Simulation summary

When LiTlCdO3 (P21/m, No. 11) is calculated with DFT-r2SCAN, the electron density of states mass is 0.24 m_e, the effective density of conduction states at 300 K is 2.9e+18 per cm³, the distance to the next conduction band is 2.13 eV, the hole mass is 1.7 m_e, the hole density of states mass is 4.3 m_e and the effective density of valence states at 300 K is 2.3e+20 per cm³.
We ran r²SCAN+rVV10 on La12Mn3Al4Se28 (P1) and found that its electron density of states mass is 3.9 m_e, its effective density of conduction states at 300 K is 1.9e+20 per cm³, its distance to the next conduction band of its spin is 0.02 eV, its distance to the conduction bottom of the other spin is 1.34 eV, its hole mass is 3.4 m_e and its hole density of states mass is 2.6 m_e.
We ran DFT-r2SCAN on Li6WO6 (R-3, No. 148) and found that its electron density of states mass is 4.2 m_e, its effective density of conduction states at 300 K is 2.2e+20 per cm³, its distance to the next conduction band is 0.19 eV, its hole mass is 3.5 m_e, its hole density of states mass is 13 m_e and its effective density of valence states at 300 K is 1.2e+21 per cm³.
We ran r²SCAN+rVV10 on C6H7IN2S (P-1, No. 2) and found that its electron density of states mass is 2.9 m_e, its effective density of conduction states at 300 K is 1.2e+20 per cm³, its distance to the next conduction band is 0.15 eV, its hole mass is 1.5 m_e, its hole density of states mass is 5.2 m_e and its effective density of valence states at 300 K is 3e+20 per cm³.
We ran r²SCAN+U on CaNiMoO(PO4)2 (Pnma, No. 62) and found that its electron density of states mass is 7.7 m_e, its effective density of conduction states at 300 K is 5.3e+20 per cm³, its distance to the next conduction band of its spin is 0.00 eV, its distance to the conduction bottom of the other spin is 1.10 eV, its hole mass is 3.1 m_e and its hole density of states mass is 3.6 m_e.
When K2NaGa3F12 (R-3m, No. 166) is calculated with DFT-r2SCAN, the electron density of states mass is 0.57 m_e, the effective density of conduction states at 300 K is 1.1e+19 per cm³, the distance to the next conduction band is 3.51 eV, the hole mass is 11 m_e, the hole density of states mass is 21 m_e and the effective density of valence states at 300 K is 2.3e+21 per cm³.
We ran r²SCAN+rVV10 on C10H8N2O4Zn (P-1) and found that its electron density of states mass is 7.6 m_e, its effective density of conduction states at 300 K is 5.2e+20 per cm³, its distance to the next conduction band is 0.10 eV, its hole mass is 8.2 m_e, its hole density of states mass is 9.3 m_e and its effective density of valence states at 300 K is 7.1e+20 per cm³.
When NaInP2S6 (Fdd2, No. 43) is calculated with r²SCAN+rVV10, the electron density of states mass is 1.7 m_e, the effective density of conduction states at 300 K is 5.7e+19 per cm³, the distance to the next conduction band is 0.33 eV, the hole mass is 5.0 m_e, the hole density of states mass is 7.7 m_e and the effective density of valence states at 300 K is 5.3e+20 per cm³.